Simulation summary

Co4Ni3Cu (P-6m2) was studied in phonons alone in PBEsol, with the spins held in order, at 300 K, where its phonon-limited resistivity at 300 K equals 2.88 μΩ cm and its phonon-limited mean free path of electrons at 300 K equals 50.6 nm.

beta1-NiZn (spin-orbit: if heavy) was studied in phonons alone in r2SCAN, at 300 K, where its phonon-limited resistivity at 300 K equals 3.73 μΩ cm and its mean free path of electrons at 300 K in r2SCAN, with any correction for spin-orbit coupling equals 28.6 nm.